- intermetallic LaY3 (P6_3/mmc): r2SCAN interstitial electron count per f.u. 0.10
- calcium neptunium nitride (Ca4NpN4) (C2/m): r2SCAN interstitial electron count per f.u. 0.65
- intermetallic MgZr8 (I4/mmm): r2SCAN interstitial electron count per f.u. 0.10
- rubidium scandium selenide (Rb6ScSe4) (P6_3mc): r2SCAN+rVV10 interstitial electron count per f.u. 0.23
- MgZr4Zn (P4/mmm): r2SCAN interstitial electron count per f.u. 0.27
- Hf8Si (I4/mmm): r2SCAN interstitial electron count per f.u. 0.03
- intermetallic LaSc8 (I4/mmm): r2SCAN interstitial electron count per f.u. 0.17
- LaMg3In2 (Immm): r2SCAN interstitial electron count per f.u. 0.08
- intermetallic Y10FeCd3 (P6_3/mmc): r2SCAN interstitial electron count per f.u. 0.53
- La5Sc4 (I4/mmm): r2SCAN interstitial electron count per f.u. 0.36